Computed values

| Compound | Space group | Method | Result |
|---|---|---|---|
| cubic NbCu<sub>2</sub> intermetallic | Fd-3m, #227 | r2SCAN | cell volume (24 atoms) 328.2 Å³; volume per atom 13.68 Å³ |
| tetragonal Sr<sub>2</sub>HfSnO<sub>6</sub> (strontium hafnium tin oxide) | P4/mmm, #123 | PBEsol | cell volume V (10 atoms) 135.8 Å³ |
| tetragonal AgTi<sub>2</sub>As<sub>3</sub> (silver titanium arsenide) | P-4m2, #115 | HSE06 | volume of the unit cell (Z = 1) 102.6 Å³ |
| rhombohedral Ga<sub>7</sub>P<sub>4</sub>As<sub>3</sub> | R3m, #160 | PET-OMat-S (machine-learned potential) | unit cell volume (hexagonal axes) 927.5 Å³; number of atoms in the cell 42 |
| KBaSb | P63/mmc | optB86b-vdW | volume of the unit cell (Z = 2) 226.5 Å³ |
| hexagonal ScLu<sub>3</sub>Zr<sub>2</sub> intermetallic | P-62m, #189 | r2SCAN | unit cell volume (Z = 1) 156.3 Å³ |
| orthorhombic IrO<sub>2</sub>H | Pmn2<sub>1</sub>, #31 | r2SCAN+rVV10 | cell volume V (8 atoms) 66.88 Å³; volume per atom 8.360 Å³ |
| tetragonal HfMo<sub>2</sub>Mn intermetallic | P4mm, #99 | r2SCAN | cell volume (8 atoms) 133.8 Å³; volume per atom 16.72 Å³ |
| monoclinic Sn<sub>3</sub>GeO<sub>4</sub> | Cm, #8 | rev-vdW-DF2 | volume of the unit cell (16 atoms) 274.7 Å³; volume per atom 17.17 Å³ |
| Ti5WCu2 | I4/mmm | r2SCAN+SOC | volume of the unit cell 245.6 Å³; number of atoms in the cell 16; volume per atom 15.35 Å³ |
| Zr4C2NO | Cmmm | PBEsol | unit cell volume 196.1 Å³; number of atoms in the cell 16 |
| MgSbS2Br | C2/m | LDA | unit cell volume 446.1 Å³; number of formula units Z 4 |
| tetragonal CrNi<sub>6</sub>Sn intermetallic | P4/mmm, #123 | r2SCAN | unit-cell volume (Z = 1) 93.92 Å³ |
| trigonal BiGa<sub>2</sub>N<sub>3</sub> (bismuth gallium nitride) | P3m1, #156 | LDA | volume of the unit cell 82.88 Å³; number of atoms in the cell 6 |
| CdZnSi2As4 | I-4 | PET-MAD-S 1.6 (machine-learned potential) | unit cell volume 363.6 Å³; number of formula units Z 2; volume per atom 22.73 Å³ |
| clinopyroxene calcium magnesium metasilicate | - | r2SCAN0 | unit cell volume (Z = 4) 432.8 Å³ |
| cubic Dy<sub>2</sub>Sn<sub>2</sub>O<sub>7</sub> (dysprosium stannate) | Fd-3m, #227 | HSE06 | volume of the unit cell 1116 Å³; number of atoms in the cell 88 |
| Ca2SbF4 | R-3m | r2SCAN | unit-cell volume (hexagonal axes, Z = 12) 1427 Å³ |
| CsRuO3 | R-3m | r2SCAN | cell volume (hexagonal axes) 513.7 Å³; number of atoms in the cell 30; volume per atom 17.12 Å³ |
| cubic YCuO<sub>3</sub> (yttrium copper oxide) | Pm-3m, #221 | WC | unit cell volume 52.49 Å³; number of atoms in the cell 5 |
| hexagonal CdHgO<sub>2</sub> (cadmium mercury oxide) | P6<sub>3</sub>/mmc, #194 | vdW-DF2 | volume of the unit cell (8 atoms) 147.3 Å³ |
| orthorhombic Ti<sub>3</sub>Co<sub>4</sub>Si<sub>4</sub> (titanium cobalt silicide) | Immm, #71 | PBE | volume of the conventional unit cell 282.9 Å³; number of atoms in the cell 22 |
| tetragonal Mg<sub>4</sub>LaAg intermetallic | P4/mmm, #123 | SCAN+rVV10 | unit cell volume (Z = 1) 138.0 Å³; volume per atom 22.99 Å³ |
| hexagonal PuBr<sub>2</sub> (plutonium bromide) | P6<sub>3</sub>mc, #186 | r2SCAN+rVV10 | unit cell volume (6 atoms) 183.1 Å³ |
| K2Ag2Ca3Br10 | C2/m | r2SCAN | volume of the unit cell (Z = 2) 1040 Å³ |
| orthorhombic Cu<sub>3</sub>PSb | Pmm2, #25 | PBEsol | volume of the conventional unit cell (5 atoms) 82.24 Å³ |
| tetragonal ScZr<sub>2</sub>Pt<sub>2</sub> intermetallic | I4/mmm, #139 | PBEsol | cell volume (10 atoms) 184.9 Å³; volume per atom 18.49 Å³ |
| tetragonal TiNiBe<sub>2</sub> intermetallic | P4/mmm, #123 | r2SCAN | unit cell volume (Z = 1) 42.84 Å³; volume per atom 10.71 Å³ |
| monoclinic InGa<sub>2</sub>Al<sub>3</sub>As<sub>6</sub> (indium gallium aluminum arsenide) | Cm, #8 | PET-MAD-S 1.6 (machine-learned potential) | unit cell volume 569.6 Å³; number of atoms in the cell 24 |
| Heusler SnCo<sub>2</sub>Sc | - | PET-OMat-S (machine-learned potential) | unit cell volume (Z = 4) 239.5 Å³ |
| tetragonal RbNaMg<sub>2</sub>As<sub>2</sub> (rubidium sodium magnesium arsenide) | P4mm, #99 | TPSS | unit-cell volume 165.9 Å³; number of formula units Z 1 |
| orthorhombic Pb<sub>2</sub>SnS<sub>3</sub> (lead tin sulfide) | Immm, #71 | SCAN | unit cell volume 308.2 Å³; number of atoms in the cell 12 |